{"formula": "ScHfRuCo", "sg": "F-43m", "case": "Ni substituting for Co, 1 in 8", "xc": "PBEsol", "remark": "doubtful", "energy of substitution [eV]": -0.03}
{"formula": "AlCuIrMg", "sg": "F-43m", "case": "Ir-site Pd (Pd_Ir), site fraction 1/8", "xc": "r2SCAN", "energy of substitution [eV]": -0.01}
{"formula": "D03 Fe3Ga", "sg": "Fm-3m", "case": "Pd substituting for Fe (next to 8 Fe), 1 in 24", "xc": "PBEsol", "energy of substitution [eV]": 0.62}
{"formula": "2H-CuYO2", "case": "Cu-site vanadium, site fraction 1/8", "xc": "PBEsol", "energy of substitution [eV]": 0.68}